Calculations on Hf1 O3 Zn1 (R-3) with LDA (remark: doubtful) yield a hole conductivity effective mass (directional harmonic mean) of 1.593 m₀.
Calculations on marcasite-type CoAs2 with r²SCAN with spin–orbit coupling (remark: The undoped crystal's own electrons and holes change the coefficient by 10 μV/K or more up to 10²¹ per cm³ at 300 K, up to 10²¹ at 600 K and up to 10²¹ at 900 K, and the second set's often at heavier doping and lower temperature too. Those values, of which some even have their sign reversed, hang on the overlap, and on giving electrons and holes the same relaxation time. r2SCAN can close a real gap. HSE06 gives these bands no gap) yield a S (undoped, 300 K) of -8 μV/K, a S (undoped, 600 K) of -15 μV/K and a S (undoped, 900 K) of -23 μV/K.
Calculations on Al2 Co1 Fe1 Mn2 Pt2 (P-4m2) with TM yield a computed energy band gap of 0.00 eV.
With GGA-PBEsol, we obtain for Mg1 Pd1 Zn2 (P4/mmm) an electronic DOS in a window of about ±0.2 eV centered on the Fermi energy of 0.291 states/eV per atom, an average Fermi velocity of 10.86 10⁵ m/s, a Voigt–Reuss–Hill shear modulus of 36.22 GPa, a Hill Young's modulus EH of 97.43 GPa, an elastic constant C11 of 123.3 GPa and an elastic constant C12 of 105.4 GPa.
With r²SCAN+rVV10, we obtain for the tetragonal titanium diantimonide (110)/cubic boron arsenide (110) interface (remark: this method failed a lab check: work of separation) an interfacial work of separation of 1.60 J m-2.
With HSE06, we obtain for Cl4 S1 Zn5 (I41/a) a computed direct band gap of 3.14 eV.
Calculations on Ba3 F2 Mn2 O14 V4 (C2/m) with r²SCAN+U yield a mean onsite force constant of the barium atoms of 93 N/m, a mean onsite force constant of the manganese atoms of 127 N/m, a mean onsite force constant of the vanadium atoms of 799 N/m, a mean onsite force constant of the oxygen atoms of 238 N/m and a mean onsite force constant of the fluorine atoms of 77 N/m.
With HSE06, we obtain for As1 S1 Sb2 Sr6 (P21/c) a computed energy band gap of 0.00 eV.